Computed values

| Crystal | Symmetry | System | Functional | Remark | Result |
|---|---|---|---|---|---|
| K3WOS3Cl | Pca21 | - | r2SCAN+rVV10 | - | elastic constant (C44) 11.6 GPa; elastic constant (C55) 12.0 GPa; elastic constant (C66) 12.6 GPa |
| silver cobalt fluoride (AgCoF4) | Cmmm | Sn substituting for Co, on 1 of 4 sublattice sites | r2SCAN | not the ground state | net spin moment of the cell 11 μB; largest spin moment on one atom 3.006 μB |